{"compound": "NbRh4Pt4", "space_group": "I4/mmm", "method": "DFT-r2SCAN", "mean interband ε2 from 800 to 2500 nm": 66}
{"compound": "rhombohedral Al4TiO8", "space_group": "R-3m", "system": "(10-11) face", "method": "DFT-r2SCAN", "surface ionization energy [eV]": 6.43}
{"compound": "Ir4AlB3", "space_group": "Pmmm", "method": "DFT-r2SCAN", "states at the Fermi level [per eV per atom]": 0.20}
{"compound": "CuV2O6", "space_group": "P-1", "method": "r²SCAN+U", "density [g/cm³]": 3.96, "energy above competing phases [meV/atom]": -4}
{"compound": "orthorhombic In8GaSn2", "space_group": "Immm", "method": "DFT-r2SCAN", "mean Bader basin volume (In) [Å³]": 26.5, "mean Bader basin volume (Ga) [Å³]": 22.2, "mean Bader basin volume (Sn) [Å³]": 29.5}
{"compound": "LaYIr2Zn", "space_group": "Pmmn", "system": "at 6 GPa", "method": "DFT-r2SCAN", "theoretical band gap [eV]": 0.00}
{"compound": "monoclinic Y2Ag3BiS6", "space_group": "C2/m", "method": "DFT-HSE06", "theoretical least direct gap [eV]": 2.33, "theoretical band gap with spin-orbit coupling [eV]": 1.54, "theoretical least direct gap with spin-orbit coupling [eV]": 1.93}
{"compound": "monoclinic Ti5MoC6", "space_group": "C2/m", "method": "DFT-r2SCAN", "states at the Fermi level [per eV per atom]": 0.31}
{"compound": "TiNi3H", "space_group": "Pm-3m", "method": "DFT-r2SCAN", "volume [Å³ per atom]": 9.7}
{"compound": "Cu2MnTi3S8", "space_group": "R-3m", "method": "DFT-r2SCAN", "electrons per atom (filled shells, Cu 3d)": 9.6, "band centre from the Fermi level (filled shells, Cu 3d) [eV]": -2.52, "electrons per atom (filled shells, Mn 3d)": 5.3, "band centre from the Fermi level (filled shells, Mn 3d) [eV]": -3.44, "electrons per atom (filled shells, Ti 3d)": 2.6, "band centre from the Fermi level (filled shells, Ti 3d) [eV]": -3.43}
{"compound": "hexagonal Sr5Ir3O12", "space_group": "P-62m", "method": "DFT-r2SCAN", "theoretical band gap [eV]": 0.00}
{"compound": "Ti2AgAl", "space_group": "P4/mmm", "method": "DFT-r2SCAN", "net moment [μB per atom]": 0.53}
{"compound": "Ca3ZnCoO6", "space_group": "C2/c", "system": "neutral Zn vacancy, Zn-rich", "method": "r²SCAN+U", "change of net moment [μB]": 0.0}
{"compound": "Pd9In2Sn", "space_group": "P4/mmm", "method": "DFT-r2SCAN", "colour CIELAB (L*)": 85, "colour CIELAB (a*)": 1, "colour CIELAB (b*)": 4, "colour CIELAB (C*)": 4}
{"compound": "monoclinic Mg4Pd2Sn5", "space_group": "P2/m", "method": "DFT-r2SCAN", "field gradient Vzz (Pd) [×10²¹ V/m²]": 3.17, "field gradient's asymmetry (Pd)": 0.80, "quadrupole coupling size (Pd) [MHz]": 50.5, "highest NQR line (Pd) [MHz]": 13.8}
{"compound": "rock-salt titanium mononitride", "space_group": "Fm-3m", "system": "dilute Zr dopant on a Ti site", "method": "DFT-r2SCAN", "heat of solution at saturation [eV]": 0.57, "change of volume [Å³ per solute atom]": 5.8}